DFT results

Crystal  Symmetry  Theory  Density [g/cm³]  Energy above competing phases [meV/atom]  Cohesive energy [eV/atom]  measured
CaY2S4  Cmmm, no. 65  r²SCAN+rVV10  3.40  139  5.62  CaY2S4 (Yb3S4 type, Pnma): density = 3.48 g/cm³ (low-temperature modification, X-ray)